Calculated properties

Crystal & Symmetry & Functional & Remark & Result \\
\hline
L10 AuNi & - & EAM (force field) & doubtful: it relaxed to a cell whose proportions differ from the given one's by over 8% & cell volume V (2 atoms) 28.05 Å³ \\
potassium iodide & Pm-3m & LDA & - & cell volume V (Z = 1) 69.64 Å³; volume per atom 34.82 Å³ \\
Bi3Sb & Pm & LDA & - & cell volume V (Z = 1) 132.8 Å³; volume per atom 33.21 Å³ \\
GaInN2 & P-4m2 & PET-OMat-S (machine-learned potential) & - & cell volume V 55.25 Å³; number of atoms in the cell 4 \\
Cr2Ti3O8 & C2/m & r²SCAN & - & cell volume V (Z = 2) 270.2 Å³ \\
AlN2Zr & P-3m1 & GGA-PBE & - & cell volume V 42.49 Å³; number of formula units Z 1; volume per atom 10.62 Å³ \\
AuCa2GaO4 & P4/mmm & RPBE & - & cell volume V (Z = 1) 115.2 Å³; volume per atom 14.40 Å³ \\
cuprous selenide & Cmcm & GGA-PBEsol & - & cell volume V (12 atoms) 204.2 Å³ \\